DFT results

HSE06+D3 run on Hf3Se2S3Te [P1] finished: S–neighbour distance averaged over the 3 closest atoms = 2.529 Å
RPBE run on Fe-Co-Ga compound FeCo4Ga [P3m1], (10-12) surface, slab: large finished: E_ads(C) from RPBE = 1.64 eV, E_ads(O) from RPBE = -0.17 eV, DFT-RPBE ΔΔE_ads(C − O) = 1.809 eV
r2SCAN meta-GGA run on ScPd5Sn [P4/mmm] finished: interband contribution to ε2 at 0.5 eV = 8.8, interband contribution to ε2 at 0.75 eV = 20, interband contribution to ε2 at 1 eV = 18, interband contribution to ε2 at 1.25 eV = 19, interband contribution to ε2 at 1.5 eV = 32, interband contribution to ε2 at 2 eV = 31
r2SCAN meta-GGA run on barium platinum hydride (Ba2PtH6) [Cmce] finished: rms vibrational amplitude of H in the a direction at 298 K = 0.169 Å, rms displacement u_rms of H along [010] at T = 298 K = 0.184 Å, square root of the c-axis mean-square displacement (MSD) of H at 298 K = 0.184 Å
r2SCAN meta-GGA run on Ag-La-Y compound AgLa2Y [P4/mmm] finished: computed energy gap = 0.00 eV
r2SCAN meta-GGA run on tungsten germanide (WGe2) [I4/mmm] finished: 5d-projected local density of states at the Fermi level per eV per tungsten atom = 0.42, 4s-projected local density of states at the Fermi level per eV per germanium atom = 0.020, 4p-projected local density of states at the Fermi level per eV per germanium atom = 0.052
HSE06 hybrid DFT run on platinum silver antimonide (Pt6AgSb) [Fm-3m], on the lattice of Pt6CuSb finished: wavenumber of the lowest-lying optical phonon at the Brillouin zone centre (negative if imaginary) = 23.37 cm⁻¹
r2SCAN meta-GGA run on Sc7BCl12 [R3], at 600 K finished: median mean free path (MFP) of heat-conducting phonons = 14 nm, κ-weighted median phonon speed = 2.6 km s⁻¹, median lifetime of heat-carrying phonons = 5.0 ps
r²SCAN+U run on barium magnesium plutonium oxide (Ba2MgPuO6) [Fm-3m] finished: magnitude of ms(Pu) with SOC = 1.92 Bohr magnetons
HSE06 hybrid DFT run on cesium iron zirconium selenide (CsFeZrSe3) [P21/m] finished: computed minimum direct band gap = 0.96 eV
r2SCAN meta-GGA run on rubidium lanthanum neptunium oxide (Rb3LaNp2O9) [P-3m1] finished: convex hull distance ΔE_hull = 22 meV atom⁻¹, E_coh = 5.63 eV/atom, density = 6.69 g cm⁻³, heat of formation with spin-orbit effects included = -2.968 eV/atom
r²SCAN+rVV10 run on rubidium calcium cadmium sulfide (Rb2CaCd2S4) [C2/m] finished: E(VB) − E(VB−1) = 0.11 eV
r²SCAN+rVV10 with HSE06 band edges run on barium silver antimonide (BaAgSb) [P63/mmc], C-on-Sb substitution (CSb), in the growth that favours it most finished: ΔEf(q = +1) with the Fermi energy at the VBM = 4.46 eV, ΔEf(q = 0) with the Fermi energy at the VBM = 3.82 eV, ΔEf(q = -1) with the Fermi energy at the VBM = 3.83 eV
r2SCAN meta-GGA run on lead molybdenum oxide (Pb2MoO5) [C2/m] finished: mass-specific isochoric heat capacity at 298 K = 0.274 J/(g K)
r²SCAN+rVV10 run on calcium mercury uranium sulfide (Ca2HgUS6) [R3] finished: computed energy gap = 1.28 eV
r2SCAN meta-GGA run on indium gallium yttrium nitride (In2GaYN4) [Amm2] finished: density = 6.069 g cm⁻³, mean distance to the closest neighbouring atom = 2.065 Å, unit-cell parameter a = 3.510 Å, b-axis length = 7.125 Å, unit-cell parameter c = 9.723 Å, average nearest-neighbor distance at the 4-coordinate Y site = 2.206 Å
r2SCAN meta-GGA run on protactinium beryllium silicide (Pa3Be2Si4) [C2/m] finished: interband contribution to ε2 at 3 eV = 18, interband contribution to ε2 at 5 eV = 10
r2SCAN meta-GGA run on copper tantalum oxide (Cu3Ta7O19) [P63/m], neutral vacancy on the Cu sublattice (VCu), Cu-rich finished: energy of formation with atoms fixed at their unrelaxed positions = 0.47 eV, total magnetic moment change ΔM = 1 Bohr magnetons
r2SCAN meta-GGA run on Ca-In-Sn compound Ca3In2Sn [Cmmm] finished: 3d-projected local density of states at the Fermi level per eV per calcium atom = 0.16, 5s-projected local density of states at the Fermi level per eV per indium atom = 0.056, 5p-projected local density of states at the Fermi level per eV per indium atom = 0.28, 5s-projected local density of states at the Fermi level per eV per tin atom = 0.034, 5p-projected local density of states at the Fermi level per eV per tin atom = 0.34
r2SCAN meta-GGA run on La3SbO4Cl4 [Pmm2], at 300 K finished: lattice thermal conductivity along the a axis = 3.2 W m-1 K-1, b-axis lattice thermal conductivity = 2.2 W m-1 K-1, κ_lat (c axis) = 0.85 W m-1 K-1
r2SCAN meta-GGA run on Sc-Pt-Cu compound Sc2PtCu2 [Immm] finished: scandium 3d occupation number per atom = 1.9, centroid of the occupied Sc 3d PDOS (EF = 0) = -2.38 eV, platinum 5d occupation number per atom = 9.1, centroid of the occupied Pt 5d PDOS (EF = 0) = -3.62 eV, copper 3d occupation number per atom = 9.7, centroid of the occupied Cu 3d PDOS (EF = 0) = -3.51 eV
MS1 run on barium silicide (BaSi2) [P6/mmm], neutral S interstitial defect (S_i), 36-atom cell, Ba-rich (remark: doubtful: it includes the strain energy of another functional's geometry) finished: defect formation energy = 0.58 eV
r2SCAN meta-GGA run on hafnium indium nitride (Hf6In2N) [P-3m1] finished: elastic constant C11 = 202 GPa, elastic constant C12 = 101 GPa, elastic constant C13 = 75.1 GPa, elastic constant C33 = 246 GPa, elastic constant C44 = 62.0 GPa, elastic constant C14 = -12.6 GPa
r²SCAN shifted to the HSE06 gap run on Ge5Si11 [Cm] finished: computed energy difference ΔE (absorption onset minus band gap) = 1.36 eV, absorption threshold for vertical transitions at α = 10 μm⁻¹ = 2.89 eV, α_direct at λ = 589 nm = 0.34 per μm, ideal PCE at 0.5 μm absorber thickness (direct transitions only) = 7.7 %